DFT results

| crystal | space group | functional | remark | magnetic moment [μ_B/atom] |
|---|---|---|---|---|
| YCrF₆ | R-3, no. 148 | PBE0 | - | 0.38 |
| AgCuCdGeSe₄ | I-4, no. 82 | r²SCAN | - | 0.00 |
| C₁₄H₂₂CoN₄O₁₂ | P-1, no. 2 | r2SCAN+rVV10 | - | 0.06 |
| Ti₃Co₅B₂ | P4/mbm, no. 127 | r²SCAN | - | 0.00 |
| Ba₃Zn₂P₄ | C2/m, no. 12 | HSE06 | - | 0.00 |
| FeTeSe | Pmn2₁, no. 31 | r²SCAN | - | 0.00 |
| Ca₃La₂Ni₆ | R-3m, no. 166 | r2SCAN+rVV10 | the magnetic order is undecided | 0.00 |
| ErMnCo | Imma, no. 74 | r²SCAN | 4f moments left out | 1.32 |
| TiTaC2 | R-3m | r²SCAN | - | 0.00 |
| lutetium sulfide | Pnma, no. 62 | r2SCAN+rVV10 | - | 0.00 |
| stibioclaudetite (SbAsO₃) | - | r2SCAN+rVV10 | - | 0.00 |
| LaCdPSe | P-3m1, no. 164 | r2SCAN+rVV10 | - | 0.00 |